DFT results

Compound	Space group	Method	Result
Sr2Ca4As3F2	I4/mmm	r2SCAN	dNN(Ca–F) 2.37 angstrom; dNN(Sr–F) 2.54 angstrom; dNN(Ca–As) 2.98 angstrom; dNN(Sr–As) 3.18 angstrom
Y2ScAs3	P-3m1	r2SCAN	dNN(Sc–As) 2.78 angstrom; dNN(Y–As) 2.89 angstrom
MnF3	P-1	r2SCAN+U	dNN(Mn–F) 1.82 angstrom
C8H8Cl2CuNO2	P-1	r2SCAN+rVV10	dNN(H–Cl) 2.21 angstrom; dNN(Cu–Cl) 2.23 angstrom